First-principles data

Within MACE-MPA-0 (machine-learned potential), FeIr3 (space group Fmmm, orthorhombic) is found to have a highest zone-centre vibration of the computed cell of 203.1 cm⁻¹. amorphous Hf40Si36Al24 oxynitride with 45% N was studied in r2SCAN+rVV10 (remark: a learned potential made the glass), where its density equals 6.131 g/cm³, its Young's modulus equals 158.690 GPa, its mean coordination of the cations equals 4.849, its mean bond length equals 1.944 Å and its formation energy equals -2.398 eV/atom. RbCu2ThCl8 (space group P-1, triclinic) was studied in r2SCAN+rVV10, where its distance to the next valence band of its spin equals 0.51 eV. YBi(PO4)2 (space group I-4m2, tetragonal) was studied in r²SCAN, where its band gap's slope at 300 K (by vibrations at a fixed lattice) equals -0.96 meV/K, its band gap's zero point shift (by vibrations at a fixed lattice) equals -562 meV and its band gap's shift at 300 K (by vibrations at a fixed lattice) equals -725 meV.